Ni<sub>2</sub>In<sub>3</sub>(s) by r2SCAN → volume change relative to the constituent elements -11.88 %, formation energy (E<sub>form</sub>) -107.50 kJ/mol, energy relative to competing phases -9.85 kJ/mol, E-modulus 142.900 GPa, bulk modulus B 109.1 GPa, shear modulus 55.7 GPa
AuGa<sub>2</sub>:Ni,Sn (1 Ni_Au per 7 Au sites, 1 Sn_Ga per 14 Ga sites) by r2SCAN → volume change relative to the constituent elements 0.0412 %, formation energy (E<sub>form</sub>) -0.229 eV/atom, energy relative to competing phases 0.013 eV/atom
Cu<sub>5</sub>Zn<sub>8</sub> with In substituted for 5 of the 16 Zn atoms by r2SCAN (remark: it fails the test of stability) → volume change relative to the constituent elements -5.87 %, formation energy (E<sub>form</sub>) -0.0209 eV/atom, energy relative to competing phases 0.072 eV/atom
Au<sub>3</sub>In<sub>2</sub> with Zn substituted for 1 of the 12 Au atoms by r2SCAN → volume change relative to the constituent elements 0.545 %, formation energy (E<sub>form</sub>) -0.219 eV/atom, energy relative to competing phases 0.013 eV/atom
CuSn:Co,Zn (2 Co_Cu per 10 Cu sites, 2 Zn_Sn per 10 Sn sites) by r2SCAN (remark: it fails the test of stability) → volume change relative to the constituent elements -3.52 %, formation energy (E<sub>form</sub>) 0.0191 eV/atom, energy relative to competing phases 0.076 eV/atom
NiIn(s) by r2SCAN → volume change relative to the constituent elements -7.49 %, formation energy (E<sub>form</sub>) -43.0 kJ/mol, energy relative to competing phases -7.0 kJ/mol
AuSn<sub>2</sub> with Bi substituted for 8 of the 16 Sn atoms by r2SCAN → volume change relative to the constituent elements -1.51 %, formation energy (E<sub>form</sub>) -0.0967 eV/atom, energy relative to competing phases 0.0318 eV/atom
CoAl(s) by r2SCAN → volume change relative to the constituent elements -15.11 %, formation energy (E<sub>form</sub>) -104.48 kJ/mol, energy relative to competing phases -48.18 kJ/mol, E-modulus 284.400 GPa, bulk modulus B 195.0 GPa, shear modulus 113.200 GPa
Co<sub>2</sub>Al<sub>9</sub> with Sn substituted for 2 of the 18 Al atoms by r2SCAN (remark: it fails the test of stability) → volume change relative to the constituent elements -4.27 %, formation energy (E<sub>form</sub>) -0.2260 eV/atom, energy relative to competing phases 0.0570 eV/atom
Cu3Sn with Ni on 3 of 30 Cu sites and Zn on 2 of 10 Sn sites by r2SCAN → volume change relative to the constituent elements -8.87 %, formation energy (E<sub>form</sub>) -0.0271 eV/atom, energy relative to competing phases 0.037 eV/atom
Cu<sub>9</sub>In<sub>4</sub> with Fe substituted for 4 of the 36 Cu atoms by r2SCAN → volume change relative to the constituent elements -8.93 %, formation energy (E<sub>form</sub>) 0.0303 eV/atom, energy relative to competing phases 0.063 eV/atom
Au<sub>9</sub>In<sub>4</sub> with Cu substituted for 14 of the 36 Au atoms by r2SCAN (remark: it fails the test of stability) → volume change relative to the constituent elements -6.93 %, formation energy (E<sub>form</sub>) -0.1395 eV/atom, energy relative to competing phases 0.0343 eV/atom
PdSn<sub>4</sub> with Bi substituted for 8 of the 16 Sn atoms by r2SCAN (remark: it fails the test of stability) → volume change relative to the constituent elements -8.80 %, formation energy (E<sub>form</sub>) -0.1602 eV/atom, energy relative to competing phases 0.0914 eV/atom
CoSb3 by r2SCAN → volume change relative to the constituent elements -11.9 %, formation energy (E<sub>form</sub>) -57.6 kJ/mol, energy relative to competing phases -28.8 kJ/mol
Au<sub>5</sub>Sn:Ni,Zn (4 Ni_Au per 20 Au sites, 2 Zn_Sn per 4 Sn sites) by r2SCAN → volume change relative to the constituent elements -2.65 %, formation energy (E<sub>form</sub>) -0.0267 eV/atom, energy relative to competing phases 0.079 eV/atom
CuAl with Pd on 5 of 10 Cu sites by r2SCAN → volume change relative to the constituent elements -0.12 %, formation energy (E<sub>form</sub>) -0.5466 eV/atom, energy relative to competing phases 0.0461 eV/atom
Co<sub>2</sub>Al<sub>5</sub>(s) by r2SCAN → volume change relative to the constituent elements -6.42 %, formation energy (E<sub>form</sub>) -281.4 kJ/mol, energy relative to competing phases -30.8 kJ/mol, E-modulus 232 GPa, bulk modulus B 139 GPa, shear modulus 95 GPa
NiAl<sub>3</sub> with Bi substituted for 2 of the 24 Al atoms by r2SCAN (remark: it fails the test of stability) → volume change relative to the constituent elements -4.57 %, formation energy (E<sub>form</sub>) -0.307 eV/atom, energy relative to competing phases 0.10 eV/atom
Ni3Ga7 with Ag on 2 of 6 Ni sites and Bi on 7 of 14 Ga sites by r2SCAN (remark: it fails the test of stability) → volume change relative to the constituent elements -5.82 %, formation energy (E<sub>form</sub>) 0.0180 eV/atom, energy relative to competing phases 0.24 eV/atom
CuAl by r2SCAN → volume change relative to the constituent elements 0.08 %, formation energy (E<sub>form</sub>) -46.00 kJ/mol, energy relative to competing phases -6.32 kJ/mol, E-modulus 196.000 GPa, bulk modulus B 126.7 GPa, shear modulus 78.9 GPa
Ni<sub>2</sub>In<sub>3</sub> with Pd substituted for 4 of the 8 Ni atoms by r2SCAN → volume change relative to the constituent elements -9.87 %, formation energy (E<sub>form</sub>) -0.386 eV/atom, energy relative to competing phases 0.0065 eV/atom
NiSn:Cu,Pb (4 Cu_Ni per 10 Ni sites, 5 Pb_Sn per 10 Sn sites) by r2SCAN (remark: it fails the test of stability) → volume change relative to the constituent elements -8.25 %, formation energy (E<sub>form</sub>) -0.0345 eV/atom, energy relative to competing phases 0.1137 eV/atom
Au3In by r2SCAN → volume change relative to the constituent elements -6.77 %, formation energy (E<sub>form</sub>) -54.4 kJ/mol, energy relative to competing phases 0.60 kJ/mol, E-modulus 60.3 GPa, bulk modulus B 127 GPa, shear modulus 21 GPa
Ag<sub>9</sub>In<sub>4</sub>:Ni,Al (7 Ni_Ag per 36 Ag sites, 3 Al_In per 16 In sites) by r2SCAN (remark: it fails the test of stability) → volume change relative to the constituent elements -6.24 %, formation energy (E<sub>form</sub>) -0.0592 eV/atom, energy relative to competing phases 0.086 eV/atom
Fe<sub>3</sub>Sn with Bi substituted for 2 of the 6 Sn atoms by r2SCAN (remark: it fails the test of stability) → volume change relative to the constituent elements -10.57 %, formation energy (E<sub>form</sub>) 0.1206 eV/atom, energy relative to competing phases 0.1206 eV/atom
Cu9Al4 with Ga on 5 of 16 Al sites by r2SCAN → volume change relative to the constituent elements -5.75 %, formation energy (E<sub>form</sub>) -0.195 eV/atom, energy relative to competing phases 0.00022 eV/atom
Ag3Sn with Zn on 4 of 18 Ag sites and Sb on 3 of 6 Sn sites by r2SCAN (remark: it fails the test of stability) → volume change relative to the constituent elements -4.05 %, formation energy (E<sub>form</sub>) 0.0661 eV/atom, energy relative to competing phases 0.093 eV/atom
Ag<sub>3</sub>Sn:Au,Bi (4 Au_Ag per 18 Ag sites, 1 Bi_Sn per 6 Sn sites) by r2SCAN → volume change relative to the constituent elements -5.67 %, formation energy (E<sub>form</sub>) -0.0236 eV/atom, energy relative to competing phases 0.046 eV/atom
Pd<sub>2</sub>Sn(s) by r2SCAN → volume change relative to the constituent elements -12.2 %, formation energy (E<sub>form</sub>) -167.4 kJ/mol, energy relative to competing phases -7.5 kJ/mol, E-modulus 68.7 GPa, bulk modulus B 144 GPa, shear modulus 24 GPa
CuGa<sub>2</sub> with Sn substituted for 7 of the 14 Ga atoms by r2SCAN (remark: it fails the test of stability) → volume change relative to the constituent elements -2.51 %, formation energy (E<sub>form</sub>) 0.0227 eV/atom, energy relative to competing phases 0.087 eV/atom
AuIn<sub>2</sub> with Ga substituted for 2 of the 14 In atoms by r2SCAN → volume change relative to the constituent elements 1.24 %, formation energy (E<sub>form</sub>) -0.287 eV/atom, energy relative to competing phases 0.012 eV/atom
FeSn<sub>2</sub>(s) by r2SCAN → volume change relative to the constituent elements -13.20 %, formation energy (E<sub>form</sub>) 17.88 kJ/mol, energy relative to competing phases 17.88 kJ/mol